Computed values

Cs2CuGaCl6 in Imm2, no. 44 by r²SCAN+rVV10 → density ρ 3.94 g/cc, E_hull (compound itself excluded from the hull) 46 meV/atom, cohesion energy 3.33 eV atom⁻¹
Hf3PtN in P4/nmm by r2SCAN → density ρ 15.03 g/cc, cohesion energy 7.10 eV atom⁻¹, electronic DOS g(EF) 0.54 per eV per atom
BaGd2P2 in I4/mmm by r2SCAN → density ρ 5.54 g/cc, E_hull (compound itself excluded from the hull) 68 meV/atom, cohesion energy 4.73 eV atom⁻¹, electronic DOS g(EF) 0.62 per eV per atom
AuCuGe2 in P-3m1, no. 164 by PBEsol → density ρ 9.918 g/cc, nearest-neighbor distance averaged over all atoms 2.528 angstrom, lattice parameter along the a axis 3.897 angstrom, c-axis lattice parameter 5.164 angstrom, average Ge-site bond length (6 nearest neighbors) 2.599 angstrom
cubic Rb2GeF6 in Fm-3m, no. 225 by r²SCAN+rVV10 → density ρ 4.02 g/cc, E_hull (compound itself excluded from the hull) 11 meV/atom, cohesion energy 4.27 eV atom⁻¹
NaAgBr2 in P4/mmm, no. 123 by r2SCAN → density ρ 4.83 g/cc, E_hull (compound itself excluded from the hull) 3 meV/atom, cohesion energy 2.78 eV atom⁻¹
GdRu4Si4 in P4/nmm, no. 129 by r2SCAN → density ρ 8.44 g/cc, E_hull (compound itself excluded from the hull) -2 meV/atom, cohesion energy 6.14 eV atom⁻¹, electronic DOS g(EF) 0.31 per eV per atom
YScO3 in R-3c by PBEsol → density ρ 4.910 g/cc, nearest-neighbor distance averaged over all atoms 2.094 angstrom, lattice parameter along the a axis 5.618 angstrom, c-axis lattice parameter 13.50 angstrom, average Y-site bond length (3 nearest neighbors) 2.173 angstrom [measured: YScO3 (perovskite, Pnma): density = 4.931 g/cm³ (from unit-cell volume)]
SrMgH4 in Cmc21 by r²SCAN+rVV10 → density ρ 2.62 g/cc, E_hull (compound itself excluded from the hull) -4 meV/atom, cohesion energy 2.69 eV atom⁻¹
Li2IrGa in R-3m, no. 166 by r2SCAN → density ρ 8.58 g/cc, cohesion energy 3.66 eV atom⁻¹, electronic DOS g(EF) 0.25 per eV per atom
Na2PdAs2 in Cmcm, no. 63 by r²SCAN+rVV10 → density ρ 4.50 g/cc, E_hull (compound itself excluded from the hull) -24 meV/atom, cohesion energy 3.07 eV atom⁻¹
CsInSn2Te6 in P1, no. 1 by r²SCAN+rVV10 → density ρ 5.29 g/cc, E_hull (compound itself excluded from the hull) 6 meV/atom, cohesion energy 3.02 eV atom⁻¹
LiYSn in P-62m by r2SCAN → density ρ 4.99 g/cc, E_hull (compound itself excluded from the hull) 6 meV/atom, cohesion energy 3.75 eV atom⁻¹, electronic DOS g(EF) 0.09 per eV per atom
SeO2 in Ama2, no. 40 by r²SCAN+rVV10 → density ρ 4.42 g/cc, E_hull (compound itself excluded from the hull) 7 meV/atom, cohesion energy 3.55 eV atom⁻¹ [measured: SeO2 (selenolite, tetragonal, P42/mbc): density = 4.161 g/cm³ (299 K, X-ray diffraction)]
CsLi2Sb in Pmmn by r2SCAN → density ρ 3.48 g/cc, E_hull (compound itself excluded from the hull) -25 meV/atom, cohesion energy 2.30 eV atom⁻¹
LiCa4SbAs2O in I4/mcm, no. 140 by r²SCAN+rVV10 → density ρ 3.67 g/cc, cohesion energy 4.11 eV atom⁻¹
La3FeSb5 in P63/mcm, no. 193 by r2SCAN → density ρ 7.17 g/cc, cohesion energy 4.16 eV atom⁻¹, electronic DOS g(EF) 0.285 per eV per atom
Mn2Fe(CN)6 in P-31m by r2SCAN → density ρ 2.68 g/cc, E_hull (compound itself excluded from the hull) 190 meV/atom, cohesion energy 5.70 eV atom⁻¹
PdGeO3 in Pmma, no. 51 by r²SCAN+rVV10 → density ρ 6.09 g/cc, E_hull (compound itself excluded from the hull) 174 meV/atom, cohesion energy 4.62 eV atom⁻¹
LiLaO2 in P4/mmm, no. 123 by r²SCAN+U → density ρ 5.73 g/cc, E_hull (compound itself excluded from the hull) 136 meV/atom
Cs4TiTe4 in P-421c, no. 114 by PBE → density ρ 3.85 g/cc, cohesion energy 2.98 eV atom⁻¹
Sr2LaVO6 in Cmc21, no. 36 by r2SCAN → density ρ 4.67 g/cc, E_hull (compound itself excluded from the hull) 3 meV/atom, cohesion energy 6.17 eV atom⁻¹
Na2Tl in Cmcm, no. 63 by r2SCAN → density ρ 4.97 g/cc, E_hull (compound itself excluded from the hull) 10 meV/atom, cohesion energy 1.54 eV atom⁻¹, electronic DOS g(EF) 0.38 per eV per atom
Sc4OSe5 in C2/m by r²SCAN+rVV10 → density ρ 4.35 g/cc, E_hull (compound itself excluded from the hull) 147 meV/atom, cohesion energy 5.48 eV atom⁻¹
lenaite (AgFeS2) by r2SCAN → density ρ 4.55 g/cc, E_hull (compound itself excluded from the hull) -30 meV/atom, cohesion energy 3.80 eV atom⁻¹ [measured: density = 4.53 g/cm³ (chalcopyrite)]
BaGeTeO6 in P-6c2 by r²SCAN+rVV10 → density ρ 5.52 g/cc, E_hull (compound itself excluded from the hull) -55 meV/atom, cohesion energy 4.90 eV atom⁻¹
NpNiGa in P-62m, no. 189 by r2SCAN → density ρ 11.42 g/cc, E_hull (compound itself excluded from the hull) -70 meV/atom, cohesion energy 4.45 eV atom⁻¹, electronic DOS g(EF) 0.79 per eV per atom
TaSe2 in P6322 by PBE → density ρ 7.79 g/cc, E_hull (compound itself excluded from the hull) 214 meV/atom, cohesion energy 5.07 eV atom⁻¹, electronic DOS g(EF) 0.43 per eV per atom [measured: TaSe2 (2H, P63/mmc): density = 8.669 g/cm³]
Ag2MnGaTe4 in I-4, no. 82 by r2SCAN → density ρ 5.74 g/cc, E_hull (compound itself excluded from the hull) 31 meV/atom, cohesion energy 2.92 eV atom⁻¹, electronic DOS g(EF) 0.39 per eV per atom
Os2VGa in Fm-3m by r2SCAN → density ρ 15.29 g/cc, E_hull (compound itself excluded from the hull) -31 meV/atom, cohesion energy 6.25 eV atom⁻¹, electronic DOS g(EF) 0.17 per eV per atom
CoNi4Zn2Al3 in P4/mmm, no spin by r2SCAN → density ρ 7.25 g/cc, cohesion energy 4.18 eV atom⁻¹, electronic DOS g(EF) 0.46 per eV per atom
Sc4CF6 in P42/nmc, no. 137 by r2SCAN → density ρ 3.59 g/cc, E_hull (compound itself excluded from the hull) 113 meV/atom, cohesion energy 5.81 eV atom⁻¹